## Mg2ZrO4 (space group C2/m)
rigid-ion Morse (force field) results
volume of the unit cell: 177.1 Å³
number of formula units Z: 2

## CsCl-type TmAu (space group Pm-3m)
r2SCAN results
unit-cell volume (Z = 1): 43.64 Å³

## BiGa<sub>15</sub>Te<sub>8</sub>Se<sub>32</sub> (space group I-4)
HSEsol results
volume of the conventional unit cell: 2892 Å³
number of formula units Z: 2

## LaAu (space group Pnma)
PBEsol results
cell volume (8 atoms): 211.4 Å³

## carbon oxysulfide (space group R3m)
vdW-DF2 results
unit-cell volume (hexagonal axes, Z = 3): 194.4 Å³

## Pb2Ca2SbBiS (space group I4mm)
MACE-MPA-0 (machine-learned potential) results
unit cell volume: 463.3 Å³
number of formula units Z: 2
volume per atom: 33.09 Å³

## TiSiO4 (space group I41md)
PBEsol results
cell volume (Z = 4): 217.9 Å³

## SrCdI4 (space group Cmcm)
r2SCAN+rVV10 results
unit cell volume: 1045 Å³
number of formula units Z: 4